Simulation summary

1. ordered W0.5Mo0.5Se2 (P-6m2, hexagonal): r²SCAN + SOC (remark: The undoped crystal's own electrons and holes change the coefficient by 10 μV/K or more up to 10¹⁸ per cm³ at 900 K, and the second set's often at heavier doping and lower temperature too. Those values hang on the gap, and on giving electrons and holes the same relaxation time. r2SCAN usually makes a gap too narrow. HSE06 gives these bands a gap of 1.27 eV) Seebeck coefficient at zero doping and T = 600 K -90 μV/K, Seebeck coefficient at zero doping and T = 900 K -34 μV/K
2. SrAl2O(BO3)2 (R-3c, rhombohedral), conduction-band electrons: HSE06 + SOC maximum PF/τ at room temperature 3.1 ×10¹⁰ W/(m K² s), maximum PF/τ at 600 K 7.9 ×10¹⁰ W/(m K² s), maximum PF/τ at 900 K 14 ×10¹⁰ W/(m K² s)
3. Ba2Sr2As2O (I4/mmm, tetragonal): r²SCAN+rVV10 d_NN(Sr–O) 2.45 Å, d_NN(Ba–O) 2.93 Å, d_NN(Sr–As) 3.32 Å
4. NbAl2 (P6422, hexagonal): optB86b-vdW calculated bandgap energy 0.0 eV
5. cubic InAs (100) with a tetragonal FePt (001) overlayer: r²SCAN+rVV10 minimum interfacial distance 2.43 Å, interfacial dipole shift -0.993 eV
6. In2NbCl4F2 (C2/m): r²SCAN+rVV10 energy separation to the next valence band of the same spin 1.31 eV
7. CsSrP (P4/nmm, tetragonal): r²SCAN+rVV10 bulk modulus 21.6 GPa
8. Cs(OF2)(PF6) (P-1, triclinic): r²SCAN+rVV10 magnetization M 0.0 μB/atom